Crystal  Symmetry  Functional  Result
Sn$_{2}$Mo$_{3}$Ge$_{5}$  I$\bar{4}$m2  PET-OMat-S (machine-learned potential)  unit cell volume (Z = 2) 485.8 Å³
Mg$_{2}$Cu$_{2}$GeSi  P4/nmm  r²SCAN  unit cell volume 191.3 Å³; number of formula units Z 2